{"formula": "YNpBr6", "sg": "C2", "xc": "r2SCAN+rVV10", "absolute local spin moment on Np including SOC [μ_B]": 3.62, "total spin moment M_spin with spin–orbit coupling (SOC) [μB per formula unit]": 3.88}
{"formula": "Zr-Au-Ga compound Zr2AuGa", "sg": "P4/mmm", "xc": "DFT (r2SCAN)", "Ga 4p PDOS per atom integrated over occupied states": 2.5, "gallium 4p band centre (filled states only, Fermi level at zero) [eV]": -2.68}
{"formula": "δ′-NbN", "sg": "P6_3/mmc", "case": "uniaxially strained by +1.6% along [0001], zero transverse strain", "xc": "hybrid DFT (HSE06)", "lowest optical-branch frequency at the BZ center (negative for an imaginary mode) [cm^-1]": 176.6}
{"formula": "niobium arsenide Nb7As4", "sg": "C2/m", "xc": "DFT (r2SCAN)", "Nb–As nearest-neighbor distance [angstrom]": 2.54}